Calculated properties

tetragonal Co$_{2}$GaLiO$_{4}$ (I$\bar{4}$2m)
functional: DFT-r2SCAN
E$_{form}$: -1.64 eV/atom

rhombohedral C$_{2}$CaCdO$_{6}$ (R$\bar{3}$)
functional: MACE-MPA-0 (machine-learned potential)
E$_{form}$: -1.99 eV/atom

orthorhombic BrPaSe (Pmmn)
functional: r2SCAN+rVV10
E$_{form}$: -1.51 eV/atom

La3RuPb (Pm-3m)
functional: SOGGA
E$_{form}$: -0.35 eV/atom

rhombohedral Ir$_{3}$Np$_{2}$Zn (R$\bar{3}$m)
functional: DFT-r2SCAN
E$_{form}$: -0.70 eV/atom

orthorhombic Sc$_{18}$C$_{2}$O$_{6}$N$_{9}$H (Pmmm)
functional: DFT-r2SCAN
E$_{form}$: -2.34 eV/atom

PdInSb (P42/mmc)
functional: DFT-r2SCAN
E$_{form}$: -0.40 eV/atom

cubic PdSc$_{2}$ (Fd$\bar{3}$m)
functional: DFT-r2SCAN
E$_{form}$: -0.66 eV/atom

orthorhombic Co$_{3}$Cr (Pmmn)
functional: DFT (LDA)
remark: doubtful: it includes the strain energy of another functional's geometry
E$_{form}$: -0.08 eV/atom

orthorhombic PtSiV (Pnma)
functional: DFT-PBEsol
remark: not the ground state
E$_{form}$: -0.69 eV/atom

Ir2Mo3O12 (Pbcn)
functional: r2SCAN+U
E$_{form}$: -1.57 eV/atom

rhombohedral ordered K$_{0.5}$Na$_{0.5}$F (R$\bar{3}$m)
functional: DFT-r2SCAN
E$_{form}$: -2.90 eV/atom

hexagonal CeGaMg (P$\bar{6}$2m)
functional: DFT-r2SCAN
E$_{form}$: -0.49 eV/atom

hexagonal Al$_{2}$Bi$_{2}$Cl$_{8}$Cu$_{2}$S$_{3}$ (P6$_{3}$/m)
functional: r2SCAN+rVV10
E$_{form}$: -1.20 eV/atom

Ac8Ru4O19 (P-4)
functional: DFT-r2SCAN
E$_{form}$: -2.77 eV/atom

orthorhombic Fe$_{2}$Ni (Cmcm)
functional: DFT-r2SCAN
E$_{form}$: -0.04 eV/atom

trigonal AlNdSi$_{2}$ (P$\bar{3}$m1)
functional: DFT-r2SCAN
E$_{form}$: -0.54 eV/atom

orthorhombic As$_{2}$GeS$_{2}$Te$_{2}$ (Pmm2)
functional: PET-OMat-S (machine-learned potential)
E$_{form}$: 0.04 eV/atom

monoclinic Pb$_{2}$Se$_{3}$TeZn$_{2}$ (C2)
functional: DFT-PBEsol
E$_{form}$: -0.38 eV/atom

Si2CP4 (Aea2)
functional: DFT (LDA)
remark: doubtful: it includes the strain energy of another functional's geometry
E$_{form}$: 0.39 eV/atom

monoclinic BiCa$_{4}$Rh (C2/c)
functional: DFT-r2SCAN
E$_{form}$: -0.61 eV/atom

zinc-blende ZnS (F-43m)
functional: DFT-PBEsol
E$_{form}$: -0.82 eV/atom
lab value: formation enthalpy -205.98 kJ/mol (sphalerite, 298.15 K)

La2ZrS5 (Pnma)
functional: r2SCAN+D4
E$_{form}$: -2.33 eV/atom

MnP-type AsMo
functional: DFT-r2SCAN
E$_{form}$: -0.27 eV/atom

Ag3ReBr8 (C222)
functional: r2SCAN+rVV10
E$_{form}$: -0.39 eV/atom

Y6AsTe2Se3 (C2/m)
functional: r2SCAN+rVV10
E$_{form}$: -1.86 eV/atom

CuAlF6 (R-3)
functional: r2SCAN+rVV10
E$_{form}$: -2.77 eV/atom

C6F4Br2 (P21/c)
functional: HSE06+D3(BJ)
remark: doubtful: it includes the strain energy of another functional's geometry
E$_{form}$: -0.60 eV/atom

monoclinic Ca$_{6}$IrSr (C2/c)
functional: DFT-r2SCAN
E$_{form}$: -0.16 eV/atom

orthorhombic Al$_{3}$Cu$_{2}$Mo (Imm2)
functional: PET-OMat-S (machine-learned potential)
E$_{form}$: -0.18 eV/atom

rhombohedral Bi$_{3}$GaSe$_{6}$ (R3m)
functional: r2SCAN+D3(BJ)
E$_{form}$: -0.43 eV/atom

hexagonal Mn$_{3}$Pb (P6$_{3}$/mmc)
functional: DFT-HSE06
remark: doubtful
E$_{form}$: 0.12 eV/atom